Computed values

Crystal & Symmetry & Case & Method & Remark & Result \\
\hline
BiPaO$_4$ & I4$_1$/amd, #141 & - & r2SCAN & - & bulk elastic modulus 196 GPa \\
BeSnP$_2$ & I$\bar{4}$2d, #122 & O$_\text{P}$, in the growth regime where the defect forms most readily & r2SCAN with HSE06 band edges & further charges may be stable & midgap formation energy 3.31 eV \\
CoSbF6 & P4/mmm & - & r2SCAN+U+rVV10 & - & ρ$_{calc}$ 3.57 g/cm³; signed distance to the hull of all other phases (positive above) 320 meV atom⁻¹; electronic DOS g(E$_F$) 0.19 per eV per atom \\
gallium arsenide (001) covered by divanadium carbide & - & - & r2SCAN & - & interfacial energy per unit area (γ$_{int}$) 1.56 J/m² \\
Cs$_2$SnBr$_2$Cl$_2$I$_2$ & Fmmm, #69 & - & PBEsol & - & effective mass of electrons 0.33 m_e \\
Bi$_2$ZnCoO$_6$ & R3, #146 & - & HSE06 & - & magnitude of the largest O magnetic moment within atomic spheres 0.18 μ_B \\
Zn$_3$TeSe$_2$ & Cc, #9 & F$_\text{Se}$, 4a site at x = 0.39, y = 0.25, z = 0.63, growth conditions giving the lowest defect formation energy & r2SCAN+rVV10 with HSE06 band edges & - & defect formation energy of the +1 charge state for E$_F$ at the valence band edge 0.33 eV; defect formation energy of the 0 charge state for E$_F$ at the valence band edge 2.35 eV; defect formation energy of the -1 charge state for E$_F$ at the valence band edge 3.35 eV \\
MgZrCu & I4mm, #107 & - & r2SCAN & - & logarithmic volume derivative of the magnetic moment 0.58; bulk modulus −V(∂P/∂V) 75.8 GPa \\
CrPd$_2$Au$_6$ (010) & C2/m, #12 & slab thickness = 6.0 Å & HSE06 & not the ground state; doubtful: it includes the strain energy of another functional's geometry & surface formation energy 1.16 J/m² \\
La$_3$PuO$_4$Cl$_4$ & Pmm2, #25 & - & r2SCAN & - & energy above the ground-state hull 4 meV atom⁻¹; atomisation energy per atom 6.04 eV per atom; ρ$_{calc}$ 6.20 g/cm³; formation energy with SOC -3.392 eV per atom \\
Y$_2$Sb & P4/nmm, #129 & - & r2SCAN+rVV10 & - & modulus of rigidity 40.9 GPa; E-modulus 102 GPa; Poisson ratio (ν) 0.24; ρ$_{calc}$ 5.91 g/cm³; bulk modulus −V(∂P/∂V) 66.0 GPa; universal elastic anisotropy (A$_U$) 0.28 \\
Fe3Rh2 & I4/mmm & - & r2SCAN & - & mean Bader effective charge Q$_B$ of Fe 0.45 e; mean Bader effective charge Q$_B$ of Rh -0.68 e \\
Zr$_3$TaS$_8$ & R$\bar{3}$m, #166 & 2D form, thickness of 2 layers & r2SCAN+D3(BJ)-ATM & - & average DOS within approximately ±0.2 eV of the Fermi level 0.363 states/eV per atom \\
ZrRhIrIn & F$\bar{4}$3m, #216 & - & r2SCAN & - & ΔE$_f$ -0.76 eV per atom \\
BaCuGa$_3$ & I4mm, #107 & - & r2SCAN & - & bulk elastic modulus 58 GPa \\
TlCd(NO$_2$)$_3$ & R3, #146 & H$_\text{i}$ & r2SCAN with HSE06 band edges & - & ZPL energy for hole capture by the 0 charge state 1.96 eV; Franck–Condon relaxation energy on hole trapping by the 0 charge state 1.37 eV; mean energy of the phonons coupled to hole capture by a centre of charge 0 89 meV; classical barrier ΔE$_b$ for non-radiative hole capture in the 0 charge state 0.06 eV \\
CaCuSi & P$\bar{6}$m2, #187 & - & r2SCAN & - & magnitude of C$_Q$(Cu) 30.6 MHz; maximum copper nuclear quadrupole resonance (NQR) frequency 15.3 MHz; electric field gradient (EFG) V$_{zz}$ at silicon nuclei 1.63 ×10²¹ V/m²; η$_Q$(Si) 0.00 \\
InSbS & C2/m, #12 & holes & r2SCAN + spin-orbit coupling & The undoped crystal's own electrons and holes change the coefficient by 10 μV/K or more up to 10¹⁸ per cm³ at 900 K, and the second set's often at heavier doping and lower temperature too. Those values hang on the gap, and on giving electrons and holes the same relaxation time. r2SCAN usually makes a gap too narrow. HSE06 gives these bands a gap of 1.34 eV & thermopower at 600 K for a doping level of 1e+18 cm⁻³ 577 μV K⁻¹; thermopower at 600 K for a doping level of 1e+19 cm⁻³ 379 μV K⁻¹; thermopower at 600 K for a doping level of 1e+20 cm⁻³ 191 μV K⁻¹; thermopower at 600 K for a doping level of 1e+21 cm⁻³ 63 μV K⁻¹ \\
RbNpWO$_6$ & Imma, #74 & - & r2SCAN shifted to the HSE06 gap & - & static refractive index n(0) 2.14; ion-clamped dielectric constant 4.57; real refractive index (589 nm) 2.36; zero-frequency electronic birefringence Δn(0) 0.030; Δn(589 nm) 0.141; absorption threshold for vertical transitions at α = 1 μm⁻¹ 2.20 eV \\
Rb2KCrH6 & Fm-3m & - & HSE06 & - & calculated smallest direct band-gap energy E$_g$,dir 5.12 eV \\
Sb8Se3S9 & P-1 & (01-1) surface, ending in 2 S over Se, from the bulk band edges & HSE06 & - & E$_{vac}$ − E$_{CBM}$ 4.55 eV \\
rhombohedral YOF & - & Vac$_\text{F}$, in the growth regime where the defect forms most readily & r2SCAN with HSE06 band edges & further charges may be stable & midgap formation energy -1.37 eV \\
4H-SiC & P6$_3$mc, #186 & S$_\text{C}$-S$_\text{C}$ complex & HSE06 & S_C–S_C(+4) may not be converged & binding energy (positive if bound) for Fermi energy at the valence band edge -1.84 eV; binding energy (positive if bound) for Fermi energy at mid-gap -1.84 eV \\
cubic perovskite RbPaO$_3$ & - & - & r2SCAN + spin-orbit coupling & - & spin-orbit splitting energy Δ$_0$ of the valence band 1.64 eV; spin-splitting energy ΔE (VB) 0.00 meV; valence-band linear Rashba/Dresselhaus spin-splitting coefficient 0.00 eV Å; magnitude of the conduction-band spin splitting 0.00 meV; spin-splitting strength α in the conduction band 0.00 eV Å \\